DFT results

Task: estimate the r2SCAN result for Ca substituting for Pd in delafossite PdCoO2 [R-3m] (1 in 7).
Answer: lattice constant a 2.844 Å, lattice constant c 17.97 Å, mean distance from the doped site to its 2 nearest neighbours 2.145 Å and change in volume per atom 2.579 %

In experiments on Hf2Cu (I4/mmm), a = 3.17, c = 11.133 Å (MoSi2 type).
Q: What does rVV10 give for MoSi2-type Hf2Cu?
A: The lattice constant a is 3.192 Å and the lattice constant c is 11.196 Å.

Q: What does r2SCAN give for BaPt2As [No. 122] (under uniaxial strain of -2% in the [110] direction)?
A: The lattice constant a is 5.217 Å, the lattice constant c is 16.19 Å, the density is 9.084 g/cm³, the mean distance to the nearest neighbour is 2.671 Å, the shortest distance from Ba to its first shell of neighbours is 3.456 Å and the longest distance from Ba to its first shell of neighbours is 3.753 Å.

Q: What does r2SCAN give for Cd2OTe [No. 122]?
A: The lattice constant a is 5.797 Å, the lattice constant c is 11.33 Å, the density is 6.430 g/cm³ and the mean distance to the nearest neighbour is 2.374 Å.